| Crystal | Symmetry | Method | Remark | Magnetic moment [μB per atom] |
|---|---|---|---|---|
| tetragonal Cu₂InAlS₄ | I4̄2m | HSE06 | - | 0.0 |
| NaLiMnTe2 | P3m1 | r2SCAN | - | 0.0 |
| KBa2IO6 | P21/c | r2SCAN | - | 0.0 |
| cubic double perovskite Ba₂YBiO₆ | - | r2SCAN | - | 0.0 |
| Li11Mn5SbO18 | Cc | r2SCAN+U | the magnetic order is undecided | 0.4 |
| hexagonal LiMo₃S₃ | P6₃/m | r2SCAN | - | 0.0 |
| MnReBr2Cl4 | C2 | r2SCAN+U | - | 0.0 |
| hexagonal ZrH₃ (zirconium trihydride) | P6₃/mmc | r2SCAN | - | 0.0 |
| rhombohedral SrHgO₂ | R3̄m | HSE06 | - | 0.0 |
| RbH2AsO4 | I-42d | r2SCAN | - | 0.0 |
| tetragonal PaSbO₄ | I4₁/amd | r2SCAN | - | 0.0 |
| monoclinic Li₃AlF₆ (lithium hexafluoroaluminate) | C2/m | r2SCAN | - | 0.0 |
| tetragonal YOBr (yttrium oxybromide) | P4/nmm | vdW-DF3-opt2 | - | 0.0 |
| tetragonal SrIBr (strontium bromide iodide) | P4/nmm | HSEsol | - | 0.0 |
| trigonal Rb₂Ga₂As₂O₇ | P3̄m1 | r2SCAN+rVV10 | - | 0.0 |
| cubic Ca₇Se₆Cl₂ | Fm3̄m | r2SCAN+rVV10 | - | 0.0 |